Calculations on rhombohedral CaSe8Sr3Y3 in R-3m, #166 with r2SCAN+rVV10 yield an interband ε2 (3 eV) of 0.33 and an interband ε2 (5 eV) of 4.9. Calculations on tetragonal Al2SnTi5 in I4/mmm, #139 with r²SCAN yield an interband ε2 (0.5 eV) of 66, an interband ε2 (0.75 eV) of 56, an interband ε2 (1 eV) of 42, an interband ε2 (1.25 eV) of 33, an interband ε2 (1.5 eV) of 29 and an interband ε2 (2 eV) of 17. Calculations on tetragonal AsPPd2Sr in I4/mmm, #139 with r²SCAN yield an interband ε2 (3 eV) of 9.0 and an interband ε2 (5 eV) of 5.5. With r²SCAN, we obtain for cubic NOSc6Sn2 in Fm-3m, #225 an interband ε2 (3 eV) of 12 and an interband ε2 (5 eV) of 7.6.